Calculated properties

Compound	Symmetry	Case	Method	Remark	Result
Cd4BeSe5	I-4	electrons	r²SCAN with spin–orbit coupling	-	Seebeck coefficient at 900 K and a carrier concentration of 1e+18 cm⁻³ -384 μV/K; Seebeck coefficient at 900 K and a carrier concentration of 1e+19 cm⁻³ -197 μV/K; Seebeck coefficient at 900 K and a carrier concentration of 1e+20 cm⁻³ -69 μV/K
TlLuTe2	R-3m	holes	r²SCAN with spin–orbit coupling	The undoped crystal's own electrons and holes change the coefficient by 10 μV/K or more up to 10¹⁸ per cm³ at 900 K, and the second set's often at heavier doping and lower temperature too. Those values hang on the gap, and on giving electrons and holes the same relaxation time. r2SCAN usually makes a gap too narrow. HSE06 gives these bands a gap of 0.79 eV	Seebeck coefficient at 900 K and a carrier concentration of 1e+18 cm⁻³ 196 μV/K; Seebeck coefficient at 900 K and a carrier concentration of 1e+19 cm⁻³ 237 μV/K; Seebeck coefficient at 900 K and a carrier concentration of 1e+20 cm⁻³ 97 μV/K
Ca2GaAlO5	Ima2, orthorhombic	holes	r²SCAN with spin–orbit coupling	-	Seebeck coefficient at 900 K and a carrier concentration of 1e+18 cm⁻³ 695 μV/K; Seebeck coefficient at 900 K and a carrier concentration of 1e+19 cm⁻³ 497 μV/K; Seebeck coefficient at 900 K and a carrier concentration of 1e+20 cm⁻³ 299 μV/K; Seebeck coefficient at 900 K and a carrier concentration of 1e+21 cm⁻³ 115 μV/K
Cd2Ge2As3P	C2, monoclinic	CB electrons	HSE06 with spin–orbit coupling	-	Seebeck coefficient at 900 K and a carrier concentration of 1e+18 cm⁻³ -299 μV/K; Seebeck coefficient at 900 K and a carrier concentration of 1e+19 cm⁻³ -138 μV/K